HSE06+D3 gives NbSCl in P-3m1 a unit-cell volume (6 atoms) of 109.2 Å³.

rev-vdW-DF2 predicts that rutile germanium dioxide has a conventional cell volume (6 atoms) of 58.74 Å³.

HSE06 predicts that ordered Ga0.5Al1.5O3 in Cm, #8 has a unit-cell volume of 767.2 Å³ and a number of atoms in the cell of 80.

r²SCAN predicts that SrZnSn2O6 in P4/mmm, #123 has a cell volume V (10 atoms) of 129.5 Å³.

r2SCAN+rVV10 predicts that TlAg2SnCl8 in P-1, #2 has a cell volume V of 309.8 Å³ and a number of atoms in the cell of 12.

LDA predicts that tin monoxide in P63mc, #186 has a unit-cell volume (Z = 4) of 141.1 Å³ and a volume per atom of 17.64 Å³.

HSE06 predicts that Mg2HgZn2Te5 in R3m, #160 has a unit cell volume (hexagonal axes, 30 atoms) of 963.7 Å³.

r²SCAN predicts that BaSrHf2N4 in R-3m, #166 has a unit cell volume (hexagonal axes, 24 atoms) of 358.1 Å³.

rev-vdW-DF2 gives Bi3AsTe3S3 in R3m, #160 a cell volume (hexagonal axes) of 859.2 Å³ and a number of atoms in the cell of 30.

PET-OMAD-S (machine-learned potential) gives Ta3TiV2C6 in P3m1, #156 a conventional cell volume of 120.4 Å³ and a number of formula units Z of 1.

r²SCAN predicts that CrCu4In in F-43m, #216 has a unit cell volume of 329.7 Å³, a number of atoms in the cell of 24 and a volume per atom of 13.74 Å³.

SevenNet-l3i5 (machine-learned potential) predicts that Ni4AuIn3 in P4/mmm, #123 (remark: doubtful: it relaxed to a cell whose proportions differ from the given one's by over 8%) has a unit-cell volume of 122.0 Å³ and a number of formula units Z of 1.

SG4 gives CaYPd4Si2P2 in P4mm, #99 a cell volume of 163.4 Å³ and a number of atoms in the cell of 10.

MS-B86bl predicts that CsRbBa2P2 in P-4m2, #115 has a cell volume V of 251.0 Å³ and a number of atoms in the cell of 6.

r2SCAN+rVV10 gives C14H12BrClN2O4 in P21, #4 a cell volume V of 726.9 Å³ and a number of formula units Z of 2.

PBEsol gives Ir6TaGeSi in P-6, #174 a volume of the conventional unit cell (Z = 1) of 128.1 Å³.